DFT results

La3TiN4 [Pmn21] was studied in r²SCAN, where its Vzz at the Ti nucleus equals 3.54 ×10²¹ V/m², its ηQ(Ti) equals 0.21, its magnitude of the Ti quadrupole coupling constant equals 21.2 MHz and its highest Ti NQR frequency equals 4.51 MHz. Ti2CdC [P63/mmc] was studied in r²SCAN, where its Vzz at the Ti nucleus equals 3.22 ×10²¹ V/m², its ηQ(Ti) equals 0.00, its magnitude of the Ti quadrupole coupling constant equals 19.2 MHz, its highest Ti NQR frequency equals 4.12 MHz, its Vzz at the Cd nucleus equals -18.9 ×10²¹ V/m² and its ηQ(Cd) equals 0.00.